DFT results

Within r2SCAN+rVV10, Cl7 Hg2 Pd1 [#2] is found to have a density of 5.02 g/cm3, a ΔE vs. competing phases of 38 meV atom⁻¹ and an energy of cohesion of 2.24 eV per atom.

Within r2SCAN, Ba1 Cu2 Si2 [#139] is found to have a density of 5.65 g/cm3, a ΔE vs. competing phases of 94 meV atom⁻¹, an energy of cohesion of 4.09 eV per atom and a Fermi-level density of states of 0.39 per eV per atom.

Within r2SCAN, H1 Mn5 Ni5 [#12] is found to have a density of 7.45 g/cm3, a ΔE vs. competing phases of 21 meV atom⁻¹, an energy of cohesion of 4.04 eV per atom and a Fermi-level density of states of 0.39 per eV per atom.

F5 Na1 Ti1 [#14] was studied in r2SCAN+rVV10, where its density equals 3.05 g/cm3 and its energy of cohesion equals 5.01 eV per atom.

PdAsP [Cc] was studied in r2SCAN, where its density equals 6.38 g/cm3 and its energy of cohesion equals 3.84 eV per atom.

Within r2SCAN, NaYB2C6 [P-6m2] is found to have a density of 3.24 g/cm3, an energy of cohesion of 6.40 eV per atom and a Fermi-level density of states of 0.17 per eV per atom.

Al3 Be2 Co4 Cu3 [#123] was studied in r2SCAN, where its density equals 6.83 g/cm3, its energy of cohesion equals 4.38 eV per atom and its Fermi-level density of states equals 0.27 per eV per atom.

B2 Ba1 O6 Zr1 [#148] was studied in r2SCAN+rVV10, where its density equals 4.44 g/cm3, its ΔE vs. competing phases equals -9 meV atom⁻¹ and its energy of cohesion equals 7.01 eV per atom.

Within r2SCAN+rVV10, Cu2 Mg4 O8 Ti1 [#139] is found to have a density of 4.51 g/cm3, a ΔE vs. competing phases of 81 meV atom⁻¹, an energy of cohesion of 5.32 eV per atom and a Fermi-level density of states of 0.22 per eV per atom.

Within r2SCAN, thortveitite-type Mn₂As₂O₇ is found to have a density of 4.45 g/cm3, a ΔE vs. competing phases of 30 meV atom⁻¹ and an energy of cohesion of 4.56 eV per atom.

Within r2SCAN+rVV10, Nb1 S6 Ta1 [#2] is found to have a density of 5.06 g/cm3, a ΔE vs. competing phases of 45 meV atom⁻¹ and an energy of cohesion of 5.12 eV per atom.

Within r2SCAN+U, Cr1 F1 O4 S1 [#85] is found to have a density of 3.71 g/cm3.

Within PBE, Na3 Se4 Ta1 [#217] is found to have a density of 4.40 g/cm3, a ΔE vs. competing phases of -55 meV atom⁻¹ and an energy of cohesion of 3.71 eV per atom.

Zr2BCl2 [P-3m1] was studied in r2SCAN+rVV10, where its density equals 4.56 g/cm3, its energy of cohesion equals 5.84 eV per atom and its Fermi-level density of states equals 0.224 per eV per atom.

Within r2SCAN+D4, Br1 Hg1 I1 [#198] is found to have a density of 5.73 g/cm3 and a ΔE vs. competing phases of 47 meV atom⁻¹.

Ac1 Ca2 F6 H1 [#44] was studied in r2SCAN, where its density equals 5.25 g/cm3 and its energy of cohesion equals 5.34 eV per atom.